Simulation summary

Q: What does DFT-r2SCAN give for orthorhombic Pb$_{2}$Si$_{5}$N$_{8}$ in Pmn2$_{1}$, orthorhombic?
A: The unit-cell volume is 370.5 Å³ and the number of formula units Z is 2.

Q: What does DFT-PBEsol give for InAl2B2N5 in R3m?
A: The unit-cell volume (hexagonal axes, Z = 3) is 285.4 Å³ and the volume per atom is 9.513 Å³.

Q: What does DFT-PBE give for cubic SiSn in Pm$\bar{3}$m, cubic?
A: The unit-cell volume is 42.48 Å³ and the number of formula units Z is 1.

Q: What does HISS give for tetragonal Pt$_{2}$CuAl in P4/mmm, tetragonal?
A: The unit-cell volume (Z = 1) is 54.63 Å³.

Q: What does BEEF-vdW give for orthorhombic PdPtSi$_{2}$ in Pmc2$_{1}$, orthorhombic?
A: The unit-cell volume (Z = 2) is 122.8 Å³.

Q: What does DFT (LDA) give for C40 MoSi$_{2}$?
A: The unit-cell volume is 117.1 Å³ and the number of formula units Z is 3.

Q: What does r²SCAN+rVV10 give for Hg5Se in C2/m?
A: The unit-cell volume (Z = 2) is 300.8 Å³.

Task: estimate the r²SCAN+D3(BJ) result for rhombohedral NbBTe in R$\bar{3}$m, rhombohedral.
Answer: unit-cell volume (hexagonal axes) 302.4 Å³, number of formula units Z 6 and volume per atom 16.80 Å³

Q: What does HISS+SOC give for Ni2AuTe6 in P-31m, trigonal?
A: The unit-cell volume is 214.3 Å³ and the number of formula units Z is 1.

Q: What does DFT-PBEsol give for trigonal TaMoN$_{2}$ in P$\bar{3}$m1, trigonal?
A: The unit-cell volume is 40.85 Å³ and the number of atoms in the cell is 4.

Task: estimate the GFN1-xTB (tight binding) result for orthorhombic Al$_{4}$P$_{3}$Sb in Amm2, orthorhombic.
Answer: unit-cell volume 353.3 Å³ and number of formula units Z 2

Q: What does DFT-r2SCAN give for orthorhombic Mo$_{3}$Ni$_{11}$C$_{2}$ in Cmmm, orthorhombic?
A: The unit-cell volume (32 atoms) is 353.6 Å³ and the volume per atom is 11.05 Å³.